Calculated properties

| Formula | Space group | Theory | Result |
|---|---|---|---|
| hexagonal AlNbTiC | P63mc, no. 186 | r²SCAN | volume of the unit cell 113.2 Å³; number of formula units Z 2; volume per atom 14.16 Å³ |
| rhombohedral Ni3CoLu2 | R-3m, no. 166 | r²SCAN | volume of the unit cell (hexagonal axes, Z = 3) 262.9 Å³ |